DFT results

MACE-MPA-0+D3(BJ) (machine-learned potential) run on WMoSSe3 (space group Cm) finished: unit cell volume = 236.3 Å³, number of formula units Z = 2, volume per atom = 19.69 Å³
r²SCAN run on SnSi2Ge3N8 (space group Pm) finished: volume of the unit cell = 172.5 Å³, number of atoms in the cell = 14
r2SCAN+rVV10 run on LiPaICl4 (space group C2/m) finished: volume of the conventional unit cell (28 atoms) = 823.8 Å³, volume per atom = 29.42 Å³
MACE-MPA-0 (machine-learned potential) run on SrCd2Si2 (space group P-3m1) finished: cell volume V = 131.8 Å³, number of atoms in the cell = 5
PBEsol run on Ti2Nb2V3Zn5 (space group P-6m2) finished: cell volume V (Z = 1) = 174.0 Å³, volume per atom = 14.50 Å³
rev-vdW-DF2 run on magnesium monoxide (space group P4/mmm) finished: volume of the conventional unit cell (2 atoms) = 32.14 Å³, volume per atom = 16.07 Å³
r²SCAN run on RbNbO2Cl2 (space group Amm2) finished: cell volume (Z = 2) = 264.5 Å³, volume per atom = 22.04 Å³
optB86b-vdW run on Si(BO3)Cl (space group R-3) finished: volume of the conventional unit cell (hexagonal axes) = 604.4 Å³, number of atoms in the cell = 36
PBEsol run on NbW3C3 (space group Pm-3m) finished: unit-cell volume (7 atoms) = 79.80 Å³, volume per atom = 11.40 Å³
PET-OMAD-S (machine-learned potential) run on Al4PAs3 (space group R3m) finished: volume of the conventional unit cell (hexagonal axes) = 534.1 Å³, number of formula units Z = 3, volume per atom = 22.25 Å³
r2SCAN+rVV10 run on RbTlPb2I6 (space group R3) finished: volume of the conventional unit cell (hexagonal axes, Z = 3) = 1384 Å³, volume per atom = 46.12 Å³
r²SCAN run on AgB3O5 (space group Pna21) finished: cell volume (36 atoms) = 333.4 Å³
PET-OMat-S (machine-learned potential) run on Ir4Ni2Ge3 (space group Amm2) finished: unit cell volume (Z = 2) = 251.2 Å³
MACE-MPA-0 (machine-learned potential) run on Ga3As2Bi (space group I-4m2) finished: unit cell volume (12 atoms) = 319.4 Å³
Stillinger-Weber (force field) run on Zn12SeSTe10 (space group P1) finished: volume of the unit cell = 649.8 Å³, number of formula units Z = 1
LDA run on Na2HOBr (space group P21/m) finished: conventional cell volume (10 atoms) = 153.0 Å³, volume per atom = 15.30 Å³
r2SCAN+U run on CaCuPtO4 (space group Imma) finished: cell volume = 354.8 Å³, number of atoms in the cell = 28, volume per atom = 12.67 Å³
r²SCAN run on KTaS3 (space group Pm-3m) finished: conventional cell volume = 113.5 Å³, number of formula units Z = 1
PET-MAD-S 1.6 (machine-learned potential) run on InGa3P2Sb2 (space group P-4m2) finished: unit-cell volume (8 atoms) = 206.4 Å³, volume per atom = 25.80 Å³
r2SCAN+rVV10 run on Cu2TiF8 (space group C2/m) finished: cell volume V = 260.5 Å³, number of atoms in the cell = 22
r2SCAN+U run on LaCeLu2O6 (space group Pmc21) finished: unit cell volume = 290.8 Å³, number of formula units Z = 2
MACE-MPA-0 (machine-learned potential) run on Y2ScHf3Ir6 (space group Immm) (remark: doubtful: it relaxed to a cell whose proportions differ from the given one's by over 8%) finished: unit cell volume = 442.9 Å³, number of atoms in the cell = 24
PBE run on LaIr3Si2 (space group P6/mmm) finished: volume of the unit cell (Z = 1) = 102.4 Å³
r2SCAN+rVV10 run on rock-salt ytterbium(II) sulfide (space group Fm-3m) finished: unit cell volume = 168.6 Å³, number of formula units Z = 4
r²SCAN run on Rb2Au6Se3S (space group Cm) finished: volume of the conventional unit cell = 703.4 Å³, number of atoms in the cell = 24, volume per atom = 29.31 Å³
PBE run on diamond-cubic germanium finished: volume of the conventional unit cell = 193.5 Å³, number of atoms in the cell = 8
r²SCAN run on Sr2Sn (space group Pnma) finished: cell volume V = 459.6 Å³, number of atoms in the cell = 12
r2SCAN+rVV10 run on MgCdSe2 (space group I-42d) finished: unit-cell volume = 433.9 Å³, number of formula units Z = 4
r2SCAN+rVV10 run on K3NpPu3S8 (space group R-3m) finished: unit cell volume (hexagonal axes, Z = 3) = 1274 Å³
PBEsol run on stannic selenide (space group I-42d) (remark: doubtful: it relaxed to a cell whose proportions differ from the given one's by over 8%) finished: volume of the conventional unit cell (Z = 4) = 358.4 Å³
MS1 run on YBiO3 (space group R-3) finished: unit cell volume (hexagonal axes, Z = 6) = 470.7 Å³
PET-MAD-S 1.6 (machine-learned potential) run on SnPbSe2 (space group R-3m) finished: volume of the conventional unit cell (hexagonal axes, 12 atoms) = 342.6 Å³